Calculated properties

crystal, symmetry, method, result
KAu4In2, I4/mcm, r2SCAN, "ħω_p 5.11 eV; r.m.s. Fermi speed 9.31 ×10⁵ m/s; ρλ 18.7 ×10⁻¹⁶ Ω m²; ω_p,min 4.01 eV; plasma frequency along the direction where it is highest 6.79 eV; ρλ product along the best axis 11.0 ×10⁻¹⁶ Ω m²"
Y4Ni3Ge, Pmm2, r2SCAN, "ħω_p 2.91 eV; r.m.s. Fermi speed 3.05 ×10⁵ m/s; ρλ 20.4 ×10⁻¹⁶ Ω m²; ω_p,min 1.70 eV; plasma frequency along the direction where it is highest 3.45 eV; ρλ product along the best axis 15.5 ×10⁻¹⁶ Ω m²"
Nb6Ir7Al16, Fm-3m, r2SCAN, ħω_p 2.97 eV; r.m.s. Fermi speed 3.50 ×10⁵ m/s; ρλ 21.3 ×10⁻¹⁶ Ω m²
La4PtSe2S, P2/m, r2SCAN+rVV10, "ħω_p 2.47 eV; r.m.s. Fermi speed 3.36 ×10⁵ m/s; ρλ 29.5 ×10⁻¹⁶ Ω m²; ω_p,min 1.95 eV; plasma frequency along the direction where it is highest 2.89 eV; ρλ product along the best axis 22.8 ×10⁻¹⁶ Ω m²"
Ba3Ga2Ge4, C2/m, r2SCAN, "ħω_p 2.93 eV; r.m.s. Fermi speed 4.34 ×10⁵ m/s; ρλ 26.3 ×10⁻¹⁶ Ω m²; ω_p,min 2.51 eV; plasma frequency along the direction where it is highest 3.33 eV; ρλ product along the best axis 21.0 ×10⁻¹⁶ Ω m²"
Co2NbGa, P63/mmc, r2SCAN, "ħω_p 1.65 eV; r.m.s. Fermi speed 2.35 ×10⁵ m/s; ρλ 47.4 ×10⁻¹⁶ Ω m²; ω_p,min 1.61 eV; plasma frequency along the direction where it is highest 1.74 eV; ρλ product along the best axis 42.7 ×10⁻¹⁶ Ω m²"
La2PtAgZn, P21/m, r2SCAN, "ħω_p 2.68 eV; r.m.s. Fermi speed 3.09 ×10⁵ m/s; ρλ 22.8 ×10⁻¹⁶ Ω m²; ω_p,min 2.07 eV; plasma frequency along the direction where it is highest 3.28 eV; ρλ product along the best axis 16.2 ×10⁻¹⁶ Ω m²"
CaZrNi10, Pmmm, r2SCAN, "ħω_p 3.88 eV; r.m.s. Fermi speed 3.13 ×10⁵ m/s; ρλ 11.7 ×10⁻¹⁶ Ω m²; ω_p,min 3.35 eV; plasma frequency along the direction where it is highest 4.41 eV; ρλ product along the best axis 8.98 ×10⁻¹⁶ Ω m²"
Sr4Pd, I4/mmm, r2SCAN+rVV10, "ħω_p 2.39 eV; r.m.s. Fermi speed 3.72 ×10⁵ m/s; ρλ 36.1 ×10⁻¹⁶ Ω m²; ω_p,min 2.22 eV; plasma frequency along the direction where it is highest 2.71 eV; ρλ product along the best axis 28.3 ×10⁻¹⁶ Ω m²"
Sr3Ag2Ga9, Immm, r2SCAN, "ħω_p 3.42 eV; r.m.s. Fermi speed 6.38 ×10⁵ m/s; ρλ 28.8 ×10⁻¹⁶ Ω m²; ω_p,min 2.71 eV; plasma frequency along the direction where it is highest 3.99 eV; ρλ product along the best axis 22.4 ×10⁻¹⁶ Ω m²"
SrRhGeSi2, I4mm, r2SCAN, "ħω_p 4.06 eV; r.m.s. Fermi speed 5.76 ×10⁵ m/s; ρλ 18.5 ×10⁻¹⁶ Ω m²; ω_p,min 3.91 eV; plasma frequency along the direction where it is highest 4.34 eV; ρλ product along the best axis 16.6 ×10⁻¹⁶ Ω m²"
LaAgAu4, F-43m, r2SCAN, ħω_p 3.58 eV; r.m.s. Fermi speed 4.46 ×10⁵ m/s; ρλ 19.1 ×10⁻¹⁶ Ω m²
TiCu4Zn, F-43m, r2SCAN, ħω_p 1.65 eV; r.m.s. Fermi speed 2.29 ×10⁵ m/s; ρλ 45.4 ×10⁻¹⁶ Ω m²
Ag4Al, I4/m, r2SCAN, "ħω_p 8.38 eV; r.m.s. Fermi speed 12.7 ×10⁵ m/s; ρλ 9.22 ×10⁻¹⁶ Ω m²; ω_p,min 8.37 eV; plasma frequency along the direction where it is highest 8.40 eV; ρλ product along the best axis 9.10 ×10⁻¹⁶ Ω m²"
ScNi2Ge, P63/mmc, r2SCAN, "ħω_p 4.54 eV; r.m.s. Fermi speed 4.67 ×10⁵ m/s; ρλ 12.0 ×10⁻¹⁶ Ω m²; ω_p,min 2.86 eV; plasma frequency along the direction where it is highest 5.19 eV; ρλ product along the best axis 9.65 ×10⁻¹⁶ Ω m²"
RhPtZn4Si2, P-6m2, r2SCAN, "ħω_p 5.41 eV; r.m.s. Fermi speed 10.5 ×10⁵ m/s; ρλ 19.1 ×10⁻¹⁶ Ω m²; ω_p,min 1.96 eV; plasma frequency along the direction where it is highest 6.47 eV; ρλ product along the best axis 13.6 ×10⁻¹⁶ Ω m²"
YRh2Ir, R-3m, r2SCAN, "ħω_p 3.41 eV; r.m.s. Fermi speed 3.02 ×10⁵ m/s; ρλ 13.8 ×10⁻¹⁶ Ω m²; ω_p,min 3.24 eV; plasma frequency along the direction where it is highest 3.49 eV; ρλ product along the best axis 13.6 ×10⁻¹⁶ Ω m²"
Sr6RhCu, P-31c, r2SCAN, "ħω_p 1.61 eV; r.m.s. Fermi speed 2.38 ×10⁵ m/s; ρλ 50.7 ×10⁻¹⁶ Ω m²; ω_p,min 1.46 eV; plasma frequency along the direction where it is highest 1.86 eV; ρλ product along the best axis 39.8 ×10⁻¹⁶ Ω m²"
LaY2ScSe4, P2/m, r2SCAN, "ħω_p 5.24 eV; r.m.s. Fermi speed 6.57 ×10⁵ m/s; ρλ 12.6 ×10⁻¹⁶ Ω m²; ω_p,min 5.17 eV; plasma frequency along the direction where it is highest 5.37 eV; ρλ product along the best axis 12.0 ×10⁻¹⁶ Ω m²"
Sr3AlSn3, C2/m, r2SCAN, "ħω_p 1.47 eV; r.m.s. Fermi speed 3.30 ×10⁵ m/s; ρλ 79.0 ×10⁻¹⁶ Ω m²; ω_p,min 1.13 eV; plasma frequency along the direction where it is highest 1.92 eV; ρλ product along the best axis 49.3 ×10⁻¹⁶ Ω m²"
LaNiSi2, Cmmm, r2SCAN, "ħω_p 3.88 eV; r.m.s. Fermi speed 4.72 ×10⁵ m/s; ρλ 16.6 ×10⁻¹⁶ Ω m²; ω_p,min 2.40 eV; plasma frequency along the direction where it is highest 4.69 eV; ρλ product along the best axis 12.1 ×10⁻¹⁶ Ω m²"
NbCu2Zn, P4/mmm, r2SCAN, "ħω_p 7.32 eV; r.m.s. Fermi speed 6.83 ×10⁵ m/s; ρλ 6.76 ×10⁻¹⁶ Ω m²; ω_p,min 5.47 eV; plasma frequency along the direction where it is highest 8.10 eV; ρλ product along the best axis 5.62 ×10⁻¹⁶ Ω m²"
ZrNb, P4/nmm, r2SCAN, "ħω_p 5.76 eV; r.m.s. Fermi speed 4.31 ×10⁵ m/s; ρλ 6.76 ×10⁻¹⁶ Ω m²; ω_p,min 4.74 eV; plasma frequency along the direction where it is highest 6.21 eV; ρλ product along the best axis 5.73 ×10⁻¹⁶ Ω m²"